Computed values

Formula	Space group	Theory	Result
BaCd₂SbAs	P3m1, trigonal	r2SCAN+rVV10	absorptive part of the interband relative permittivity at 3 eV 17; absorptive part of the interband relative permittivity at 5 eV 9.1
Zr2ZnAl2	C2/m	r²SCAN	absorptive part of the interband relative permittivity at 0.5 eV 58; absorptive part of the interband relative permittivity at 0.75 eV 34; absorptive part of the interband relative permittivity at 1 eV 29; absorptive part of the interband relative permittivity at 1.25 eV 24; absorptive part of the interband relative permittivity at 1.5 eV 22; absorptive part of the interband relative permittivity at 2 eV 17
Ba₃AuN	P2₁/m, monoclinic	r2SCAN+rVV10	absorptive part of the interband relative permittivity at 3 eV 4.1; absorptive part of the interband relative permittivity at 5 eV 4.6
CuAu₂Zn₆	Immm, orthorhombic	r²SCAN	absorptive part of the interband relative permittivity at 0.5 eV 78; absorptive part of the interband relative permittivity at 0.75 eV 38; absorptive part of the interband relative permittivity at 1 eV 36; absorptive part of the interband relative permittivity at 1.25 eV 25; absorptive part of the interband relative permittivity at 1.5 eV 18; absorptive part of the interband relative permittivity at 2 eV 11
La₂AuAl₆Si₄	R-3m, rhombohedral	r²SCAN	absorptive part of the interband relative permittivity at 0.5 eV 13; absorptive part of the interband relative permittivity at 0.75 eV 24; absorptive part of the interband relative permittivity at 1 eV 17; absorptive part of the interband relative permittivity at 1.25 eV 12; absorptive part of the interband relative permittivity at 1.5 eV 13; absorptive part of the interband relative permittivity at 2 eV 17
Mg2AuGa	Fm-3m	r²SCAN	absorptive part of the interband relative permittivity at 0.5 eV 70; absorptive part of the interband relative permittivity at 0.75 eV 97; absorptive part of the interband relative permittivity at 1 eV 54; absorptive part of the interband relative permittivity at 1.25 eV 24; absorptive part of the interband relative permittivity at 1.5 eV 14; absorptive part of the interband relative permittivity at 2 eV 6.0
MgTi₂Ta	P4/mmm, tetragonal	r²SCAN	absorptive part of the interband relative permittivity at 0.5 eV 70; absorptive part of the interband relative permittivity at 0.75 eV 46; absorptive part of the interband relative permittivity at 1 eV 27; absorptive part of the interband relative permittivity at 1.25 eV 28; absorptive part of the interband relative permittivity at 1.5 eV 26; absorptive part of the interband relative permittivity at 2 eV 21
LaAg₂GeSi	I4mm, tetragonal	r²SCAN	absorptive part of the interband relative permittivity at 3 eV 14; absorptive part of the interband relative permittivity at 5 eV 8.3
PtAuGa₂	C2/m, monoclinic	r²SCAN	absorptive part of the interband relative permittivity at 0.5 eV 31; absorptive part of the interband relative permittivity at 0.75 eV 19; absorptive part of the interband relative permittivity at 1 eV 13; absorptive part of the interband relative permittivity at 1.25 eV 14; absorptive part of the interband relative permittivity at 1.5 eV 14; absorptive part of the interband relative permittivity at 2 eV 13
HfZrAsP	P63mc	r²SCAN	absorptive part of the interband relative permittivity at 0.5 eV 50; absorptive part of the interband relative permittivity at 0.75 eV 40; absorptive part of the interband relative permittivity at 1 eV 34; absorptive part of the interband relative permittivity at 1.25 eV 28; absorptive part of the interband relative permittivity at 1.5 eV 23; absorptive part of the interband relative permittivity at 2 eV 17
HfPdAu₄	C2/m, monoclinic	r²SCAN	absorptive part of the interband relative permittivity at 3 eV 18; absorptive part of the interband relative permittivity at 5 eV 8.7
MgPd₄Cu	C2/m, monoclinic	r²SCAN	absorptive part of the interband relative permittivity at 0.5 eV 36; absorptive part of the interband relative permittivity at 0.75 eV 33; absorptive part of the interband relative permittivity at 1 eV 27; absorptive part of the interband relative permittivity at 1.25 eV 24; absorptive part of the interband relative permittivity at 1.5 eV 21; absorptive part of the interband relative permittivity at 2 eV 15
VNiRhPt	I-4m2, tetragonal	r²SCAN	absorptive part of the interband relative permittivity at 0.5 eV 100; absorptive part of the interband relative permittivity at 0.75 eV 61; absorptive part of the interband relative permittivity at 1 eV 50; absorptive part of the interband relative permittivity at 1.25 eV 48; absorptive part of the interband relative permittivity at 1.5 eV 45; absorptive part of the interband relative permittivity at 2 eV 54
VMnAs	P4/nmm, tetragonal	r²SCAN	absorptive part of the interband relative permittivity at 3 eV 11; absorptive part of the interband relative permittivity at 5 eV 10
AgBi2S4	Fd-3m	r2SCAN+rVV10	absorptive part of the interband relative permittivity at 3 eV 10; absorptive part of the interband relative permittivity at 5 eV 11
ordered SrZn₂In₀.₅Ga₁.₅	P-4m2, tetragonal	r²SCAN	absorptive part of the interband relative permittivity at 0.5 eV 39; absorptive part of the interband relative permittivity at 0.75 eV 27; absorptive part of the interband relative permittivity at 1 eV 16; absorptive part of the interband relative permittivity at 1.25 eV 17; absorptive part of the interband relative permittivity at 1.5 eV 19; absorptive part of the interband relative permittivity at 2 eV 15